DFT results

* C16H19ClO2S (space group P-1): HSE06 computed bandgap energy 4.1 eV
* YNb₅C₆ (yttrium niobium carbide) (space group #12): r2SCAN computed bandgap energy 0.0 eV
* BN (space group #42), +6.75% shear strain between [001] and [100]: B3LYP computed bandgap energy 5.1 eV; vs measured: unstrained BN (phase not stated): band gap = 6.0 eV (indirect)
* Ti3Ru2Cu (space group I4/mmm), I4/mmm order with 56% unlike pairs: r2SCAN computed bandgap energy 0.0 eV